V4AgAuS8 (Cm, no. 8), at p = 1.5 GPa by r²SCAN → calculated E_gap 0.00 eV
Ca2NiIn8 (P4/mmm, no. 123) by r²SCAN → calculated E_gap 0.00 eV
Fr5CuO2S (P4/mmm) by HSE → calculated E_gap 1.60 eV
(Y0.375La0.625)2O3 (Ia-3, no. 206), random alloy by HSE → calculated E_gap 5.04 eV